First-principles data

Ho$_{2}$Na$_{2}$B$_{2}$TeO$_{10}$ in P2$_{1}$/c, monoclinic (temperature: 600 K) was studied in r²SCAN, where its lattice thermal conductivity κ$_{L}$ in the a direction equals 1.5 W m-1 K-1, its κ$_{lat}$ (b axis) equals 2.0 W m-1 K-1 and its lattice thermal conductivity κ$_{l}$ in the c direction equals 2.3 W m-1 K-1.
Within r2SCAN+rVV10, Ga$_{2}$Se$_{3}$ in I4$_{1}$md, tetragonal (temperature: 300 K) is found to have a phonon thermal conductivity of 2.7 W m-1 K-1, a lattice thermal conductivity κ$_{pure}$ of isotopically pure material of 2.7 W m-1 K-1, a lattice thermal conductivity including grain-boundary scattering (100 nm grains) of 1.5 W m-1 K-1, a thermal diffusivity α (lattice only) of 1.9 mm²/s, a volumetric specific heat at constant volume of 1.42 MJ/(m³ K) and a heat-capacity-weighted relative anharmonic linewidth (% of phonon frequency) of 1.5. As measured, Ga2Se3 (defect zinc blende, F-43m) has a thermal conductivity of 0.51 W/(m K) (lattice part).
Within r²SCAN, BeZnS$_{2}$ in Cm, monoclinic (temperature: 600 K) is found to have a lattice thermal conductivity κ$_{L}$ in the a direction of 7.2 W m-1 K-1, a κ$_{lat}$ (b axis) of 10 W m-1 K-1 and a lattice thermal conductivity κ$_{l}$ in the c direction of 7.3 W m-1 K-1.
VAlSbO$_{6}$ in P4$_{2}$nm, tetragonal (temperature: 300 K) was studied in r2SCAN+U, where its lattice thermal conductivity κ$_{L}$ in the a direction equals 20 W m-1 K-1, its κ$_{lat}$ (b axis) equals 20 W m-1 K-1 and its lattice thermal conductivity κ$_{l}$ in the c direction equals 23 W m-1 K-1.
Within r2SCAN+U, Li6CoO4 in P42/nmc (at 300 K) is found to have a phonon thermal conductivity of 5.8 W m-1 K-1, a lattice thermal conductivity κ$_{pure}$ of isotopically pure material of 5.9 W m-1 K-1, a lattice thermal conductivity including grain-boundary scattering (100 nm grains) of 4.4 W m-1 K-1, a thermal diffusivity α (lattice only) of 1.7 mm²/s, a volumetric specific heat at constant volume of 3.37 MJ/(m³ K) and a heat-capacity-weighted relative anharmonic linewidth (% of phonon frequency) of 2.7.
Within r²SCAN, K3GeO3(NH2) in P-1 (at 300 K) is found to have a lattice thermal conductivity κ$_{L}$ in the a direction of 1.5 W m-1 K-1, a κ$_{lat}$ (b axis) of 1.6 W m-1 K-1 and a lattice thermal conductivity κ$_{l}$ in the c direction of 1.4 W m-1 K-1.
X2-Lu2SiO5 in C2/c (at 300 K) was studied in r²SCAN, where its phonon thermal conductivity equals 3.5 W m-1 K-1, its lattice thermal conductivity κ$_{pure}$ of isotopically pure material equals 3.5 W m-1 K-1, its lattice thermal conductivity including grain-boundary scattering (100 nm grains) equals 2.4 W m-1 K-1, its thermal diffusivity α (lattice only) equals 1.5 mm²/s, its volumetric specific heat at constant volume equals 2.34 MJ/(m³ K) and its heat-capacity-weighted relative anharmonic linewidth (% of phonon frequency) equals 1.8. As measured, Lu2SiO5 (C2/c) has a thermal conductivity of 5.3 W/(m K) (monoclinic C, single crystal).
Within r²SCAN, tetragonal LaVO4 in I41/amd (at 300 K) is found to have a lattice thermal conductivity κ$_{L}$ in the a direction of 7.1 W m-1 K-1, a κ$_{lat}$ (b axis) of 7.1 W m-1 K-1 and a lattice thermal conductivity κ$_{l}$ in the c direction of 9.9 W m-1 K-1.
BeCN$_{2}$ in I$\bar{4}$m2, tetragonal (temperature: 600 K) was studied in r²SCAN, where its phonon thermal conductivity equals 22 W m-1 K-1, its lattice thermal conductivity κ$_{pure}$ of isotopically pure material equals 22 W m-1 K-1, its lattice thermal conductivity including grain-boundary scattering (100 nm grains) equals 18 W m-1 K-1, its thermal diffusivity α (lattice only) equals 6.5 mm²/s, its volumetric specific heat at constant volume equals 3.43 MJ/(m³ K) and its heat-capacity-weighted relative anharmonic linewidth (% of phonon frequency) equals 1.8.
Within r²SCAN, AlCaSr$_{2}$O$_{4}$F in Fmmm, orthorhombic (temperature: 300 K) is found to have a lattice thermal conductivity κ$_{L}$ in the a direction of 2.3 W m-1 K-1, a κ$_{lat}$ (b axis) of 2.4 W m-1 K-1 and a lattice thermal conductivity κ$_{l}$ in the c direction of 2.3 W m-1 K-1.
Within r²SCAN, L21 FeCo$_{2}$Ge (temperature: 300 K) (remark: metallic, and in good metals electrons carry most of the heat; the lattice part leaves out scattering by electrons, so may be too high) is found to have a phonon thermal conductivity of 30 W m-1 K-1, a lattice thermal conductivity κ$_{pure}$ of isotopically pure material of 32 W m-1 K-1, a lattice thermal conductivity including grain-boundary scattering (100 nm grains) of 22 W m-1 K-1, a thermal diffusivity α (lattice only) of 9.1 mm²/s, a volumetric specific heat at constant volume of 3.27 MJ/(m³ K) and a heat-capacity-weighted relative anharmonic linewidth (% of phonon frequency) of 0.46.
Within r²SCAN, Cu11V6O26 in P-1 (at 300 K) is found to have a lattice thermal conductivity κ$_{L}$ in the a direction of 2.0 W m-1 K-1, a κ$_{lat}$ (b axis) of 1.6 W m-1 K-1 and a lattice thermal conductivity κ$_{l}$ in the c direction of 2.5 W m-1 K-1.
PdZn$_{2}$O$_{4}$ in P4$_{1}$22, tetragonal (temperature: 300 K) was studied in r²SCAN, where its phonon thermal conductivity equals 19 W m-1 K-1, its lattice thermal conductivity κ$_{pure}$ of isotopically pure material equals 19 W m-1 K-1, its lattice thermal conductivity including grain-boundary scattering (100 nm grains) equals 6.3 W m-1 K-1, its thermal diffusivity α (lattice only) equals 6.3 mm²/s, its volumetric specific heat at constant volume equals 2.92 MJ/(m³ K) and its heat-capacity-weighted relative anharmonic linewidth (% of phonon frequency) equals 1.4.
InZn$_{2}$SbO$_{6}$ in R3, rhombohedral (temperature: 600 K) was studied in r²SCAN, where its lattice thermal conductivity κ$_{L}$ in the a direction equals 2.8 W m-1 K-1, its κ$_{lat}$ (b axis) equals 2.8 W m-1 K-1 and its lattice thermal conductivity κ$_{l}$ in the c direction equals 2.7 W m-1 K-1.
Within r²SCAN, Zn$_{2}$SiO$_{4}$ phase II (temperature: 600 K) is found to have a phonon thermal conductivity of 5.0 W m-1 K-1, a lattice thermal conductivity κ$_{pure}$ of isotopically pure material of 5.0 W m-1 K-1, a lattice thermal conductivity including grain-boundary scattering (100 nm grains) of 3.5 W m-1 K-1, a thermal diffusivity α (lattice only) of 1.5 mm²/s, a volumetric specific heat at constant volume of 3.27 MJ/(m³ K) and a heat-capacity-weighted relative anharmonic linewidth (% of phonon frequency) of 3.0.
Within r2SCAN+rVV10, HfGeS$_{4}$ in Cmc2$_{1}$, orthorhombic (temperature: 300 K) is found to have a phonon thermal conductivity of 10 W m-1 K-1, a lattice thermal conductivity κ$_{pure}$ of isotopically pure material of 11 W m-1 K-1, a lattice thermal conductivity including grain-boundary scattering (100 nm grains) of 5.9 W m-1 K-1, a thermal diffusivity α (lattice only) of 6.0 mm²/s, a volumetric specific heat at constant volume of 1.71 MJ/(m³ K) and a heat-capacity-weighted relative anharmonic linewidth (% of phonon frequency) of 0.81.
Within r²SCAN, Cd$_{4}$OS$_{3}$ in Pmn2$_{1}$, orthorhombic (temperature: 300 K) is found to have a lattice thermal conductivity κ$_{L}$ in the a direction of 5.2 W m-1 K-1, a κ$_{lat}$ (b axis) of 4.7 W m-1 K-1 and a lattice thermal conductivity κ$_{l}$ in the c direction of 5.9 W m-1 K-1.
TiMg$_{3}$BaN$_{4}$ in Cm, monoclinic (temperature: 300 K) was studied in r²SCAN, where its phonon thermal conductivity equals 8.2 W m-1 K-1, its lattice thermal conductivity κ$_{pure}$ of isotopically pure material equals 8.4 W m-1 K-1, its lattice thermal conductivity including grain-boundary scattering (100 nm grains) equals 5.3 W m-1 K-1, its thermal diffusivity α (lattice only) equals 3.6 mm²/s, its volumetric specific heat at constant volume equals 2.27 MJ/(m³ K) and its heat-capacity-weighted relative anharmonic linewidth (% of phonon frequency) equals 1.2.
Within r2SCAN+U, AlFeCuO$_{4}$ in P2$_{1}$, monoclinic (temperature: 300 K) is found to have a lattice thermal conductivity κ$_{L}$ in the a direction of 8.8 W m-1 K-1, a κ$_{lat}$ (b axis) of 7.3 W m-1 K-1 and a lattice thermal conductivity κ$_{l}$ in the c direction of 6.2 W m-1 K-1.
PdNi$_{2}$O$_{4}$ in Cmmm, orthorhombic (temperature: 300 K) was studied in r2SCAN+U, where its lattice thermal conductivity κ$_{L}$ in the a direction equals 12 W m-1 K-1, its κ$_{lat}$ (b axis) equals 12 W m-1 K-1 and its lattice thermal conductivity κ$_{l}$ in the c direction equals 28 W m-1 K-1.
Within r²SCAN, WZrCu$_{6}$S$_{8}$ in F$\bar{4}$3m, cubic (temperature: 300 K) is found to have a phonon thermal conductivity of 2.9 W m-1 K-1, a lattice thermal conductivity κ$_{pure}$ of isotopically pure material of 2.9 W m-1 K-1, a lattice thermal conductivity including grain-boundary scattering (100 nm grains) of 1.6 W m-1 K-1, a thermal diffusivity α (lattice only) of 1.6 mm²/s, a volumetric specific heat at constant volume of 1.81 MJ/(m³ K) and a heat-capacity-weighted relative anharmonic linewidth (% of phonon frequency) of 3.7.
Nb$_{2}$S$_{9}$ in P$\bar{1}$, triclinic (temperature: 300 K) was studied in r2SCAN+rVV10, where its phonon thermal conductivity equals 2.6 W m-1 K-1, its lattice thermal conductivity κ$_{pure}$ of isotopically pure material equals 2.6 W m-1 K-1, its lattice thermal conductivity including grain-boundary scattering (100 nm grains) equals 1.9 W m-1 K-1, its thermal diffusivity α (lattice only) equals 1.6 mm²/s, its volumetric specific heat at constant volume equals 1.59 MJ/(m³ K) and its heat-capacity-weighted relative anharmonic linewidth (% of phonon frequency) equals 1.5.
Within r2SCAN+U, PbMnO$_{4}$B in Pnma, orthorhombic (temperature: 600 K) is found to have a phonon thermal conductivity of 1.5 W m-1 K-1, a lattice thermal conductivity κ$_{pure}$ of isotopically pure material of 1.6 W m-1 K-1, a lattice thermal conductivity including grain-boundary scattering (100 nm grains) of 1.4 W m-1 K-1, a thermal diffusivity α (lattice only) of 0.52 mm²/s, a volumetric specific heat at constant volume of 2.92 MJ/(m³ K) and a heat-capacity-weighted relative anharmonic linewidth (% of phonon frequency) of 5.3.
VBa$_{2}$Se$_{4}$ in P2$_{1}$/m, monoclinic (temperature: 300 K) was studied in r2SCAN+rVV10, where its phonon thermal conductivity equals 1.0 W m-1 K-1, its lattice thermal conductivity κ$_{pure}$ of isotopically pure material equals 1.0 W m-1 K-1, its lattice thermal conductivity including grain-boundary scattering (100 nm grains) equals 0.85 W m-1 K-1, its thermal diffusivity α (lattice only) equals 0.76 mm²/s, its volumetric specific heat at constant volume equals 1.32 MJ/(m³ K) and its heat-capacity-weighted relative anharmonic linewidth (% of phonon frequency) equals 2.3.